First-principles data

Q: What does PBEsol give for Ca2 Ge1 O6 Ti1 in No. 148 (window: 700 1400)?
A: The position of the strongest Raman peak between 700 and 1400 cm⁻¹ is 812 1/cm, the Raman scattering efficiency of the strongest peak in the 700–1400 cm⁻¹ range is 52.0 10⁻⁹ per cm and steradian, the total Raman scattering efficiency in the 700–1400 cm⁻¹ range (excluding LO modes) is 52.0 10⁻⁹ per cm and steradian, the area of the dominant Raman band in the 700–1400 cm⁻¹ window normalised to the whole-spectrum area is 9 % and the maximum zone-center phonon frequency without the nonanalytic correction is 812 1/cm.

Task: estimate the r²SCAN+rVV10 result for K4TiMn2Sb4 in I-42m.
Answer: volume per atom 32.1 Å^3/atom